With DFT (LDA), we obtain for PuCu2Si2 (I4/mmm) a conventional cell volume (Z = 2) of 149.0 Å³.

With DFT (r2SCAN), we obtain for Ho4Ge3Si (Pmm2) a conventional cell volume of 175.3 Å³ and a number of formula units Z of 1.

Calculations on K3Cu4Co2S6 (C2/m) with DFT (r2SCAN) yield a conventional cell volume (Z = 2) of 580.5 Å³.

With GFN1-xTB (tight binding), we obtain for HfSi2N4 (Pm) a conventional cell volume (14 atoms) of 176.2 Å³.

Calculations on Cu5(BO3)Se (P2_1/c) with r²SCAN+rVV10 yield a conventional cell volume of 533.2 Å³ and a number of formula units Z of 4.

With DFT (r2SCAN), we obtain for K2Ag4Cr3O12 (P1) a conventional cell volume (Z = 1) of 331.6 Å³.

Calculations on sodium aluminum dioxide (NaAlO2) (P3_121) with DFT (r2SCAN) yield a conventional cell volume (12 atoms) of 145.4 Å³.

With PBE+D3(BJ), we obtain for InGaS2 (P63mc) a conventional cell volume (8 atoms) of 190.6 Å³.

With DFT (r2SCAN), we obtain for VRuIr2O8 (Immm) a conventional cell volume of 249.8 Å³, a number of formula units Z of 2 and a volume per atom of 10.41 Å³.

With DFT (r2SCAN), we obtain for KIrS2 (R-3m) a conventional cell volume (hexagonal axes) of 239.5 Å³, a number of atoms in the cell of 12 and a volume per atom of 19.96 Å³.

Calculations on Hf6ZnBi2 (P-62m) with DFT-PBEsol yield a conventional cell volume (9 atoms) of 192.1 Å³.

With DFT (r2SCAN), we obtain for ZnBi2TiO6 (R3) a conventional cell volume (hexagonal axes, 30 atoms) of 383.2 Å³.

Calculations on Mg2AsP7 (P1) with r²SCAN+D3(BJ) yield a conventional cell volume of 197.7 Å³ and a number of atoms in the cell of 10.

With hybrid DFT (HSE06), we obtain for SrTeF6 (Fm-3m) a conventional cell volume (Z = 4) of 725.7 Å³.

With DFT (r2SCAN), we obtain for ScCu4Si2 (P4_2/mnm) a conventional cell volume (Z = 2) of 189.4 Å³.

With r²SCAN+rVV10, we obtain for Ba3SbO (Pm-3m) a conventional cell volume (Z = 1) of 154.9 Å³.

With DFT-PBEsol, we obtain for body-centered cubic elemental magnesium a conventional cell volume (2 atoms) of 44.86 Å³.

With DFT (r2SCAN), we obtain for Hf2TaAlC4 (Pmmm) a conventional cell volume (8 atoms) of 92.54 Å³ and a volume per atom of 11.57 Å³.

With r²SCAN+rVV10, we obtain for LiTiCoSi (F-43m) a conventional cell volume (Z = 4) of 184.2 Å³ and a volume per atom of 11.51 Å³.

Calculations on Al5MoRh4 (P4/mmm) with DFT (r2SCAN) yield a conventional cell volume of 135.9 Å³ and a number of atoms in the cell of 10.

Calculations on V3Ga3Al2 (Pmmm) with r²SCAN+SOC yield a conventional cell volume (Z = 1) of 113.0 Å³.

With DFT-PBEsol, we obtain for MgCdSe2 (P4/mmm) a conventional cell volume of 85.51 Å³ and a number of formula units Z of 1.

With r²SCAN+U, we obtain for BaSr2Cu3O6 (P6/mmm) a conventional cell volume of 197.3 Å³ and a number of atoms in the cell of 12.

With PET-MAD-S 1.6+D3(BJ) (machine-learned potential), we obtain for TaOI2 (C2/m) a conventional cell volume of 426.3 Å³ and a number of atoms in the cell of 16.

With DFT (r2SCAN), we obtain for W3IrPt2 (P4/mmm) a conventional cell volume of 90.98 Å³ and a number of formula units Z of 1.

With DFT (r2SCAN), we obtain for HfPdSi (P2_1/m) a conventional cell volume (18 atoms) of 288.8 Å³.

Calculations on Sc3Au4Zn2 (Amm2) with DFT (r2SCAN) yield a conventional cell volume of 330.7 Å³ and a number of atoms in the cell of 18.

With DFT-PBEsol, we obtain for ZrTiOSe (P-6m2) a conventional cell volume (Z = 2) of 114.0 Å³.

With r²SCAN+D3(BJ), we obtain for C3H9ISn (P2_1/m) a conventional cell volume (Z = 2) of 378.7 Å³.

Calculations on Nb4CrSi3 (I4/mcm) with DFT (r2SCAN) yield a conventional cell volume of 489.9 Å³, a number of atoms in the cell of 32 and a volume per atom of 15.31 Å³.

With r²SCAN+rVV10, we obtain for KNaPdC2 (P-3m1) a conventional cell volume (10 atoms) of 209.3 Å³.

Calculations on Ag2GeTeS2 (Cc) with r²SCAN+rVV10 yield a conventional cell volume of 587.8 Å³ and a number of formula units Z of 4.